Calculations on hexagonal Hf5BSb3 (P63/mcm, hexagonal) with DFT-r2SCAN yield a unit cell volume of 348.5 Å³ and a number of formula units Z of 2.